α-bismuth iron oxide / PBE (remark: not the ground state) / volume of the conventional unit cell (hexagonal axes, Z = 6) 376.1 Å³ / volume per atom 12.54 Å³
graphite (carbon) (space group P63/mmc) / rVV10 / volume of the conventional unit cell (4 atoms) 35.63 Å³